Computed values

Within PBEsol, LaYV<sub>2</sub>O<sub>8</sub> [I-4m2, tetragonal] is found to have a mean electron effective mass of 1.15 m_e.
AuRhO<sub>2</sub> [P6<sub>3</sub>/mmc, hexagonal] was studied in r²SCAN, where its mean on site force constant (Au) equals 172 N/m, its mean on site force constant (Rh) equals 507 N/m and its mean on site force constant (O) equals 271 N/m.
Within r2SCAN+U shifted to the HSE06 gap, manganese(II) niobate (MnNb<sub>2</sub>O<sub>6</sub>) [C2/m, monoclinic] is found to have a refractive index at 589 nm (at 3° from c) of 2.11, a refractive index at 589 nm (along b) of 2.11 and a refractive index at 589 nm (nearly perpendicular to the bc plane) of 2.32.
Within r²SCAN, MgInAlS4 [I-4] is found to have a mean phonon frequency (Mg) of 253 cm-1, a mean phonon frequency (In) of 125 cm-1, a mean phonon frequency (Al) of 336 cm-1 and a mean phonon frequency (S) of 248 cm-1.
Within r2SCAN+SOC, ordered AgSn<sub>0.5</sub>Ge<sub>0.5</sub>Br<sub>3</sub> [R3, rhombohedral] (remark: doubtful) is found to have a hole mass (harmonic mean over directions) of 1.469 m_e.
Sr<sub>6</sub>Pd<sub>2</sub>PtN [P2<sub>1</sub>/c, monoclinic] was studied in r²SCAN, where its volume equals 30 Å³/atom.
Cu<sub>3</sub>Zn<sub>5</sub> [Cmmm, orthorhombic] was studied in HSE06 (remark: doubtful: it includes the strain energy of another functional's geometry), where its formation energy equals -0.1 eV/atom.
Within r2SCAN+rVV10 with HSE06 band edges, cubic CaO(100) on a trigonal La<sub>2</sub>O<sub>2</sub>Se(0001) substrate is found to have a valence offset (film less substrate) of -1.29 eV and a conduction offset (film less substrate) of 0.760 eV.
Electrons as charge carriers in wadeite (K<sub>2</sub>ZrSi<sub>3</sub>O<sub>9</sub>) was studied in HSE06 + spin-orbit coupling, where its highest power factor over relaxation time (600 K) equals 13 ×10¹⁰ W/(m K² s) and its highest power factor over relaxation time (900 K) equals 21 ×10¹⁰ W/(m K² s).
Ba<sub>2</sub>GaSbO [P2<sub>1</sub>/m, monoclinic] (for T = 300 K) was studied in r2SCAN+rVV10, where its frequency below which heat is carried in 100 nm grains (50%) equals 48 cm-1 and its frequency below which heat is carried in 100 nm grains (90%) equals 102 cm-1.
Within PBEsol, Ir<sub>5</sub>Pt [Cmmm, orthorhombic] (biaxial ε<sub>∥</sub> = +2%, (001) plane) (remark: without LO-TO splitting) is found to have a highest zone-center phonon frequency of 195 cm-1.
CaCoC2 [Cc] was studied in r²SCAN, where its field gradient Vzz (Ca) equals -0.90 ×10²¹ V/m², its field gradient's asymmetry (Ca) equals 0.95, its quadrupole coupling size (Ca) equals 0.887 MHz, its highest NQR line (Ca) equals 0.172 MHz, its field gradient Vzz (Co) equals 11.2 ×10²¹ V/m² and its field gradient's asymmetry (Co) equals 0.92.